DFT results

trigonal RuSrBa₂Sb₂O₆ (space group P3̄m1, trigonal) was studied in BLYP (remark: doubtful: it includes the strain energy of another functional's geometry), where its energy relative to the composition-weighted average of Ba₃RuSb₂O₆ and Sr₃RuSb₂O₆ in their P3̄m1 forms equals -4.506 meV atom⁻¹.